Calculated properties

| crystal | space group | system | functional | result |
|---|---|---|---|---|
| ScInAl | No. 187 | - | DFT (r2SCAN) | shear modulus 50.0 GPa; Young's modulus 124 GPa; Poisson ratio 0.24; density 5.08 g/cm³; hydrostatic bulk modulus 79.7 GPa; universal anisotropy index 0.23 |
| MgZnO$_{2}$ | No. 12 | 8 GPa | DFT (r2SCAN) | lattice constant a 19.39 Å; lattice constant b 2.957 Å; lattice constant c 5.118 Å; density 5.530 g/cm³; mean distance to the nearest neighbour 2.077 Å; shortest distance from Zn to its first shell of neighbours 2.095 Å |